Ag3Sn5P6 (#217) was studied in HSEsol, where its unit cell volume (Z = 4) equals 1254 Å³. Within PET-OMAD-S (machine-learned potential), NaZnAs (#129) is found to have a unit cell volume of 120.0 Å³ and a number of formula units Z of 2. Within r2SCAN+U, Cu2NiTiO4 (#13) is found to have a unit cell volume of 179.2 Å³, a number of formula units Z of 2 and a volume per atom of 11.20 Å³. SrAuSi (#187) was studied in optPBE-vdW, where its unit cell volume equals 75.19 Å³ and its number of atoms in the cell equals 3. Within r²SCAN, monoclinic KH2N is found to have a unit cell volume of 104.7 Å³, a number of atoms in the cell of 8 and a volume per atom of 13.08 Å³. TaI3Br (#12) was studied in rVV10, where its unit cell volume equals 691.0 Å³ and its number of atoms in the cell equals 20. Li2CdSiSeTe3 (#8) was studied in GGA-PBEsol, where its unit cell volume equals 446.3 Å³ and its number of atoms in the cell equals 16. Rb2NaIrCl6 (#164) was studied in r2SCAN+rVV10, where its unit cell volume equals 268.6 Å³, its number of atoms in the cell equals 10 and its volume per atom equals 26.86 Å³. Within r²SCAN, NaSn2As2 (R-3m) is found to have a unit cell volume (hexagonal axes) of 390.8 Å³ and a number of atoms in the cell of 15. Ge3Sn (#115) was studied in GFN1-xTB (tight binding), where its unit cell volume equals 104.3 Å³ and its number of formula units Z equals 1. Within PET-OMAD-S (machine-learned potential), Hf2Nb3Te4 (Cm) is found to have a unit cell volume (18 atoms) of 397.6 Å³. WCo2Ni (#123) was studied in DFT-LDA, where its unit cell volume equals 44.08 Å³ and its number of atoms in the cell equals 4. U2PN2 (#164) was studied in DFT-LDA, where its unit cell volume equals 76.31 Å³, its number of atoms in the cell equals 5 and its volume per atom equals 15.26 Å³. Y2B (#166) was studied in PET-OMat-S (machine-learned potential), where its unit cell volume (hexagonal axes, Z = 3) equals 233.6 Å³. Within r²SCAN, MgRh (#12) is found to have a unit cell volume (Z = 4) of 121.8 Å³ and a volume per atom of 15.23 Å³. Within r²SCAN, Sn6SiO8 (#216) is found to have a unit cell volume (Z = 4) of 1112 Å³. Within HSE, TiWO5 (#15) is found to have a unit cell volume of 431.2 Å³ and a number of formula units Z of 4. Nb3CoC4 (#221) was studied in GGA-PBEsol, where its unit cell volume (Z = 1) equals 83.90 Å³ and its volume per atom equals 10.49 Å³. BiScO3 (#148) was studied in r²SCAN, where its unit cell volume (hexagonal axes, 30 atoms) equals 484.8 Å³ and its volume per atom equals 16.16 Å³. rutile IrO2 was studied in revPBE+D3, where its unit cell volume (Z = 2) equals 64.32 Å³ and its volume per atom equals 10.72 Å³. VW2O6 (#136) was studied in r²SCAN, where its unit cell volume equals 193.9 Å³ and its number of atoms in the cell equals 18. Within r2SCAN+D3(BJ), CS2 (#136) is found to have a unit cell volume of 161.4 Å³, a number of formula units Z of 2 and a volume per atom of 26.90 Å³. CuZn3Ni36O40 (#2) was studied in HSE, where its unit cell volume (Z = 1) equals 732.8 Å³. Within r²SCAN, LiCaCuGeS4 (#7) is found to have a unit cell volume (Z = 2) of 339.2 Å³ and a volume per atom of 21.20 Å³. Within GGA-PBE, rock-salt YbS (#225) is found to have a unit cell volume (Z = 4) of 173.5 Å³. Within PET-OMat-S (machine-learned potential), Ga4AlNP4 (#160) is found to have a unit cell volume (hexagonal axes) of 561.8 Å³, a number of atoms in the cell of 30 and a volume per atom of 18.73 Å³. Within r²SCAN, BaTa5Ni3 (#12) is found to have a unit cell volume of 1550 Å³ and a number of formula units Z of 8. Within GGA-PBEsol, B2 TiRu (Pm-3m) is found to have a unit cell volume (2 atoms) of 28.24 Å³. Sc3IrRhSn (#139) was studied in r²SCAN, where its unit cell volume equals 451.1 Å³ and its number of formula units Z equals 4. Within GGA-PBEsol, Y2Zn17 (#166) is found to have a unit cell volume (hexagonal axes, 57 atoms) of 868.0 Å³ and a volume per atom of 15.23 Å³. Within r2SCAN+rVV10, ZnBeSe2 (I-42d) is found to have a unit cell volume (Z = 4) of 312.8 Å³. Within r2SCAN-L, RbLiCdO2 (#156) is found to have a unit cell volume of 77.90 Å³ and a number of formula units Z of 1.